Compound  Symmetry  Case  Theory  Remark  Result
Pt3Ir2Co5  P3m1  +2.25% biaxial strain in the (0001) plane  PBEsol+DMFT  -  Sommerfeld constant 178.5 mJ/(mol K²)
NaV2O4  Pmmn, #59  -  r²SCAN, quasi-harmonic to first order, at constant pressure, with the electrons' part, if any  -  r2SCAN-calculated heat capacity Cp at 300 K 141.4 J/(mol K)
Si–Ba–Al–B–O–N glass (35.7 at.% Si, 2.6 at.% Ba, 2.1 at.% Al, 2.1 at.% B, 11.5 at.% O and 46 at.% N)  -  -  r²SCAN+rVV10  a learned potential made the glass  phonon entropy at 300 K 1.40 k_B per atom; zero-point vibrational energy (ZPVE) 108 meV per atom
LiVPt6  P4/mmm, #123  -  r²SCAN  -  energy above the convex hull 0.0 meV per atom; cohesive energy E_c 5.55 eV per atom; N(E_F) 0.84 per eV per atom; bare electronic specific heat coefficient γ 15.76 mJ/(mol K²); density ρ 17.68 g/cm^3; formation energy with SOC -0.497 eV per atom
ordered Mg0.5Hg0.5SiAs2  I-4, #82  temperature: 300  self-consistent phonons (a learned potential corrected by r²SCAN+rVV10, on DFT's structure as the potential relaxed it when warm)  -  F_vib(300 K, SCPH, r2SCAN-corrected MLIP) -14.4 meV per atom; vibrational entropy at 300 K from SCPH with an r2SCAN-corrected machine-learning potential 128.8 J/(mol K); dynamical stabilization temperature (SCPH, r2SCAN-corrected potential) 0.0 K; degree of anharmonicity σ at 300 K from SCPH with a machine-learned potential corrected to r2SCAN, neglecting zero-point vibrations 0.21
Fe2IrAl3  P4/mmm  (110) surface, 8.2 Å film  PBEsol+DMFT  -  Sommerfeld constant 79.32 mJ/(mol K²)
CrAg3Te4  P-43m, #215  -  PBEsol+DMFT  -  Sommerfeld constant 62.064 mJ/(mol K²)
Ca7Mg6Si14  P6/mmm  -  r²SCAN  -  energy above the convex hull 51 meV per atom; cohesive energy E_c 3.69 eV per atom; N(E_F) 0.14 per eV per atom; bare electronic specific heat coefficient γ 9.2 mJ/(mol K²); density ρ 2.24 g/cm^3